| compound | method | spacing [Å] |
|---|---|---|
| Cr (110)/Al2O3 (11−20) (corundum type) | r2SCAN+rVV10 | 1.70 |
| Rh (111)/FeB-type TiSi (110) | r2SCAN+rVV10 | 1.50 |
| Ir(111) on Li3PO4(110) (lithiophosphate structure) | r2SCAN+rVV10 | 2.31 |
| Au (001)/β-NaFeO2-type MgSiN2 (010) | r2SCAN+rVV10 | 2.08 |
| Au(111) on MgWO4(−111) (wolframite structure) | r2SCAN+rVV10 | 2.43 |
| TiN (001)/γ-LiAlO2-type LiAlO2 (100) | r2SCAN+rVV10 | 2.05 |
| Sn(100) on YVO4(100) (zircon structure) | r2SCAN+rVV10 | 2.28 |
| Co (0001)/X2 oxyorthosilicate-type Y2SiO5 (001) | r2SCAN+rVV10 | 1.48 |
| Cu (111)/M′-fergusonite-type YTaO4 (−111) | r2SCAN+rVV10 | 1.95 |
| TiN(001) on LiF(001) (rock salt structure) | r2SCAN+rVV10 | 2.22 |
| Ti(0001) on BaF2(110) (fluorite structure) | r2SCAN+rVV10 | 2.25 |
| Cr (110)/matlockite-type LaOBr (001) | r2SCAN+rVV10 | 2.30 |
| Re (0001)/ZrO2 (101) (tetragonal zirconia type) | r2SCAN+rVV10 | 1.64 |
| Bi(0001) on ZnO(10−10) (wurtzite structure) | r2SCAN+rVV10 | 2.48 |
| Bi (0001)/C (110) (diamond type) | r2SCAN+rVV10 | 1.62 |
| Co(0001) on BaF2(111) (fluorite structure) | r2SCAN+rVV10 | 2.29 |
| Au (111)/X1 oxyorthosilicate-type La2SiO5 (100) | r2SCAN+rVV10 | 2.61 |
| Pt (111)/orthorhombic perovskite-type LaInO3 (010) | r2SCAN+rVV10 | 2.01 |
| Ni (111)/TiSi2 (010) (C49 type) | r2SCAN+rVV10 | 1.74 |
| Zr (0001)/fluorite-type BaF2 (111) | r2SCAN+rVV10 | 2.05 |
| Pt(111) on CdF2(110) (fluorite structure) | r2SCAN+rVV10 | 2.28 |
| RuAl(110) on RuB2(210) (ruthenium diboride structure) | r2SCAN+rVV10 | 1.30 |
| Cu (001)/TiO2-terminated cubic perovskite-type SrTiO3 (001) | r2SCAN+rVV10 | 2.09 |
| Re (0001)/B-type pentoxide-type Ta2O5 (100) | r2SCAN+rVV10 | 1.98 |